First-principles data

## Hf$_4$IrPd$_3$ [Pm]
r2SCAN results
ρλ product along the least favorable axis: 20.2 ×10⁻¹⁶ Ω m²

## NbSnSb [Fddd]
r2SCAN results
ρλ product along the least favorable axis: 39.0 ×10⁻¹⁶ Ω m²

## RhPdPt2 [P4/mmm]
r2SCAN results
ρλ product along the least favorable axis: 5.00 ×10⁻¹⁶ Ω m²
current spin polarization: -8 %

## Ir$_2$AuIn$_4$ [R-3m]
r2SCAN results
ρλ product along the least favorable axis: 16.6 ×10⁻¹⁶ Ω m²

## LaIrGe$_2$ [Immm]
r2SCAN results
ρλ product along the least favorable axis: 46.1 ×10⁻¹⁶ Ω m²

## Y$_2$NbPt$_4$Ge$_3$ [P-4m2]
r2SCAN results
ρλ product along the least favorable axis: 39.0 ×10⁻¹⁶ Ω m²

## PtAl$_3$ [Cmcm]
r2SCAN results
ρλ product along the least favorable axis: 19.7 ×10⁻¹⁶ Ω m²

## Sb$_5$Se$_5$S$_2$ [C2/m]
r2SCAN+rVV10 results
ρλ product along the least favorable axis: 913 ×10⁻¹⁶ Ω m²